crystal & space group & theory & result \\
\hline
MgZrPt & P$\bar{6}$2m & r2SCAN meta-GGA & unit cell volume (Z = 3) 169.7 Å³ \\
Sc$_{3}$CoCu$_{2}$Al$_{3}$ & P$\bar{6}$2m & MS-B86bl & unit cell volume 148.4 Å³; number of atoms in the cell 9; volume per atom 16.49 Å³ \\